Simulation summary

AgAuO3 in C2 / DFT-HSE06 / calculated bandgap 1.80 eV
green phase BaCuHo$_{2}$O$_{5}$ / r²SCAN+D4 (remark: 4f levels left out) / calculated bandgap 1.59 eV
CeNiSe$_{3}$Tl in P2$_{1}$/m, no. 11 / DFT-HSE06 / calculated bandgap 0.00 eV
Li3BiO4 in P42/mnm / GW (G₀W₀@r²SCAN) / calculated bandgap 3.17 eV
Ni$_{7}$Pt$_{5}$ in C2/m, no. 12 / DFT-HSE06 / calculated bandgap 0.00 eV
ordered Ga$_{0.5}$Al$_{0.5}$As$_{0.5}$P$_{0.25}$Sb$_{0.25}$ in P2, no. 3 / HISS / calculated bandgap 1.44 eV
GeRb$_{2}$S$_{3}$ in C2/m, no. 12 / DFT-HSE06 / calculated bandgap 3.39 eV
ordered Ge$_{0.75}$Sn$_{0.25}$O$_{2}$ in Pmmm, no. 47 / DFT-PBEsol / calculated bandgap 1.04 eV
BaMg$_{5}$Pt$_{2}$ in Immm, no. 71 / HSE12s / calculated bandgap 0.00 eV
Ag$_{2}$Mg$_{2}$O$_{6}$Te in C2/m, no. 12 / DFT-HSE06 / calculated bandgap 2.67 eV
In4La2PtLi in Pm / HSEsol / calculated bandgap 0.00 eV
AuHf$_{2}$Pt$_{9}$ in P4/mmm, no. 123 / DFT-r2SCAN / calculated bandgap 0.00 eV
Cu$_{4}$HfTe$_{4}$ in I$\bar{4}$2m, no. 121 / DFT-HSE06 / calculated bandgap 2.02 eV
AlCaNaO$_{7}$Si$_{2}$ in Cmm2, no. 35 / DFT-HSE06 / calculated bandgap 6.46 eV
ZnFeGeO4 in P4122 / DFT-HSE06 / calculated bandgap 1.70 eV
As$_{2}$CdLi$_{2}$Sr in P3m1, no. 156 / G0W0 with spin-orbit coupling / calculated bandgap 1.08 eV
ordered Zr$_{0.5}$Ti$_{0.5}$Ge$_{0.5}$Si$_{1.5}$ in C2, no. 5, (100) surface plane, 8.7 Å thick / WC / calculated bandgap 0.00 eV
As$_{2}$BaSb in C2/m, no. 12 / DFT-HSE06 / calculated bandgap 0.00 eV
CaCo$_{0.25}$Mg$_{0.75}$Si$_{2}$O$_{6}$ in C2/c, no. 15, random solid solution / DFT-HSE06 / calculated bandgap 4.85 eV
barium disilicide (BaSi$_{2}$) in P4$_{3}$32, no. 212, under biaxial strain of -2% in the (111) plane / DFT-HSE06 / calculated bandgap 0.35 eV [lab value: unstrained BaSi2 (orthorhombic, BaSi2 type, Pnma): band gap = 1.3 eV (300 K, indirect; one of two listed values)]
pyrochlore terbium titanate / DFT-HSE06 (remark: 4f levels left out) / calculated bandgap 4.52 eV
BCs$_{3}$Ge$_{2}$O$_{7}$ in C2/c, no. 15 / DFT-HSE06 / calculated bandgap 5.57 eV
Na6CdBr6Cl2 in Fm-3m / DFT-HSE06 / calculated bandgap 4.58 eV
Ga4AlN2As3 in R3m, +2% biaxial strain in the (0001) plane, other dimensions held / DFT-PBEsol / calculated bandgap 0.00 eV
Mg$_{2}$SSe$_{5}$Zn$_{4}$ in P1, no. 1 / r²SCANh / calculated bandgap 2.78 eV
C$_{2}$Nb$_{2}$SiTa$_{2}$ in R3m, no. 160, under biaxial strain of +1.2% in the (0001) plane / DFT-r2SCAN / calculated bandgap 0.00 eV
BF$_{5}$Pd in P4/n, no. 85 / GW (G₀W₀@r²SCAN) / calculated bandgap 4.04 eV
wurtsalt N$_{2}$ZnZr, pressurized to 2.5 GPa / CAM-B3LYP / calculated bandgap 6.16 eV
ordered Ga$_{0.2}$Al$_{0.8}$N in I4/m, no. 87, uniaxial strain ε = +0.5% along [001] / DFT-HSE06 / calculated bandgap 4.79 eV
C$_{4}$H$_{2}$N$_{4}$S$_{4}$ in C2/c, no. 15, pressurized to 4.5 GPa / HSE06+D3 / calculated bandgap 4.15 eV
MnNpI6 in P-31m / DFT-HSE06 / calculated bandgap 1.95 eV
Nb$_{3}$O$_{13}$Sb$_{3}$ in Cm, no. 8 / DFT-HSE06 / calculated bandgap 3.95 eV